When monoclinic GaAlBN3 (P21) is calculated with r2SCAN, the density ρ is 4.15 g cm⁻³, the formation energy with respect to competing phases is 64 meV/atom and the E_coh per atom is 5.66 eV/atom.
When Hf-Ta-O glass (cation ratio Hf:Ta = 74:26) is calculated with r2SCAN+rVV10 (remark: a learned potential made the glass), the density ρ is 9.204 g cm⁻³, the elastic modulus is 142.379 GPa, the mean coordination of the cations is 6.417, the mean bond length is 2.081 Å and the energy of formation is -3.535 eV/atom.
When tetragonal ScMo2O6 (P42/mnm) (no spin) is calculated with r2SCAN, the density ρ is 5.45 g cm⁻³, the E_coh per atom is 6.10 eV/atom and the DOS at the Fermi level is 0.286 per eV per atom.
We ran r2SCAN on monoclinic Co5Ir (C2/m) and found that its density ρ is 11.57 g cm⁻³, its E_coh per atom is 5.11 eV/atom and its DOS at the Fermi level is 0.72 per eV per atom.
We ran r2SCAN on Ca4As2ClI (R3m) (R3m order with 10% unlike pairs) and found that its density ρ is 3.376 g cm⁻³, its mean nearest-neighbour distance is 2.949 Å, its cell length a is 4.369 Å and its c lattice constant is 84.34 Å.
We ran r2SCAN on trigonal ZnSc9N10 (P-3m1) and found that its density ρ is 4.30 g cm⁻³, its formation energy with respect to competing phases is 107 meV/atom, its E_coh per atom is 6.14 eV/atom and its DOS at the Fermi level is 0.22 per eV per atom.
We ran r2SCAN on rhombohedral In5Al2As4Bi3 (R3m) and found that its density ρ is 5.982 g cm⁻³, its mean nearest-neighbour distance is 2.659 Å, its cell length a is 4.424 Å, its c lattice constant is 76.38 Å and its ⟨d⟩ from the Bi site to its 4 NNs is 2.805 Å.
When tetragonal Mn2FeN2 (I4/mmm) is calculated with r2SCAN, the density ρ is 6.25 g cm⁻³, the formation energy with respect to competing phases is 8 meV/atom, the E_coh per atom is 4.60 eV/atom and the DOS at the Fermi level is 0.26 per eV per atom.
When monoclinic Hg2Cd2S2TeSe (Cm) (Cm order) is calculated with r2SCAN, the density ρ is 6.434 g cm⁻³, the mean nearest-neighbour distance is 2.606 Å, the cell length a is 7.525 Å, the unit cell dimension b is 12.99 Å, the c lattice constant is 14.42 Å and the conventional unit-cell parameter β is 99.91 deg.
When tetragonal Ni2GaAl (P4/mmm) is calculated with r2SCAN, the density ρ is 7.52 g cm⁻³, the formation energy with respect to competing phases is 17 meV/atom, the E_coh per atom is 4.46 eV/atom and the DOS at the Fermi level is 0.40 per eV per atom.
When Ruddlesden-Popper K3Mn2F7 is calculated with r2SCAN+rVV10, the density ρ is 3.24 g cm⁻³ and the E_coh per atom is 4.33 eV/atom.
When trigonal GeSi4C5 (P3m1) is calculated with r2SCAN, the density ρ is 3.823 g cm⁻³, the mean nearest-neighbour distance is 1.894 Å, the cell length a is 3.107 Å, the c lattice constant is 12.73 Å and the ⟨d⟩ from the Ge site to its 4 NNs is 1.943 Å.
We ran r2SCAN on monoclinic Cs2MnWN4 (Cm) and found that its density ρ is 6.12 g cm⁻³, its formation energy with respect to competing phases is 62 meV/atom, its E_coh per atom is 4.50 eV/atom and its DOS at the Fermi level is 0.22 per eV per atom.
We ran r2SCAN on tetragonal CaCo2Zn2 (I4/mmm) and found that its density ρ is 5.77 g cm⁻³, its formation energy with respect to competing phases is 299 meV/atom, its E_coh per atom is 2.78 eV/atom and its DOS at the Fermi level is 0.36 per eV per atom.
We ran r2SCAN+U on SrMnF4 (I41/a) (remark: elastically unstable) and found that its density ρ is 4.12 g cm⁻³.
We ran r2SCAN on monoclinic MgRh (P21) (no spin) and found that its density ρ is 6.63 g cm⁻³, its E_coh per atom is 3.90 eV/atom and its DOS at the Fermi level is 0.892 per eV per atom.
When orthorhombic InWO4 (Cmmm) is calculated with r2SCAN+rVV10, the density ρ is 8.37 g cm⁻³, the formation energy with respect to competing phases is 43 meV/atom and the E_coh per atom is 5.82 eV/atom.
When monoclinic Ag3AsSe4 (P21) (no spin) is calculated with r2SCAN+rVV10, the density ρ is 6.18 g cm⁻³ and the E_coh per atom is 3.01 eV/atom.
We ran r2SCAN on monoclinic Hf2TiC2 (C2/m) and found that its density ρ is 10.16 g cm⁻³, its formation energy with respect to competing phases is 50 meV/atom, its E_coh per atom is 7.40 eV/atom and its DOS at the Fermi level is 0.33 per eV per atom.
When amorphous W68Si32 is calculated with r2SCAN (remark: a learned potential made the glass), the density ρ is 14.715 g cm⁻³, the mean coordination number ⟨r⟩ is 12.277, the mean bond length is 2.791 Å and the energy of formation is 0.143 eV/atom.
When tetragonal CdNiOS (P4/nmm) is calculated with r2SCAN, the density ρ is 5.925 g cm⁻³, the mean nearest-neighbour distance is 2.253 Å, the cell length a is 3.750 Å, the c lattice constant is 8.737 Å and the ⟨d⟩ from the Ni site to its 4 NNs is 1.914 Å.
We ran r2SCAN on orthorhombic CuFe5N4 (Pmm2) and found that its density ρ is 5.96 g cm⁻³, its formation energy with respect to competing phases is 53 meV/atom, its E_coh per atom is 4.71 eV/atom and its DOS at the Fermi level is 0.28 per eV per atom.
When Ba2FeF6 (I4/mmm) (spins alternating (101) planes) is calculated with r2SCAN, the density ρ is 5.393 g cm⁻³ and the mean nearest-neighbour distance is 2.269 Å.
We ran PBEsol on alpha-dilithium oxide (-1% uniaxial strain along [001]) and found that its density ρ is 2.075 g cm⁻³, its mean nearest-neighbour distance is 1.980 Å, its minimum distance from Li to its nearest neighbors is 1.980 Å, its maximum distance from Li to its first-shell neighbors is 1.980 Å and its mean ε_trans is 0.099 %. In the lab, unstrained Li2O (CaF2 type, Fm-3m) shows a density of 2.013 g/cm³.
We ran r2SCAN on monoclinic Ba3IrO6 (C2/m) and found that its density ρ is 6.91 g cm⁻³, its formation energy with respect to competing phases is -8 meV/atom and its E_coh per atom is 5.24 eV/atom.
When orthorhombic BaFe2(P2O7)F2 (Pmmn) is calculated with r2SCAN+U, the density ρ is 4.08 g cm⁻³ and the formation energy with respect to competing phases is -22 meV/atom.
When monoclinic Ba5B29O4 (C2) is calculated with r2SCAN, the density ρ is 4.21 g cm⁻³, the formation energy with respect to competing phases is 36 meV/atom and the E_coh per atom is 6.17 eV/atom.
We ran r2SCAN+rVV10 on FeNb4Te4 (Ibam) and found that its density ρ is 6.63 g cm⁻³, its formation energy with respect to competing phases is -5 meV/atom, its E_coh per atom is 5.13 eV/atom and its DOS at the Fermi level is 0.46 per eV per atom.
When NbIn2Sn (P-1) (no spin) is calculated with r2SCAN, the density ρ is 7.63 g cm⁻³, the E_coh per atom is 3.69 eV/atom and the DOS at the Fermi level is 0.414 per eV per atom.
When orthorhombic Lu2O2Te (Pnma) is calculated with r2SCAN, the density ρ is 9.53 g cm⁻³ and the E_coh per atom is 6.29 eV/atom.
When orthorhombic Y2ThRu (Pnma) is calculated with r2SCAN, the density ρ is 7.58 g cm⁻³, the formation energy with respect to competing phases is -41 meV/atom, the E_coh per atom is 5.48 eV/atom and the DOS at the Fermi level is 0.86 per eV per atom.
We ran r2SCAN on Mg2Ni5Mn4Al2Ge5O24 (P1) and found that its density ρ is 5.21 g cm⁻³ and its E_coh per atom is 5.21 eV/atom.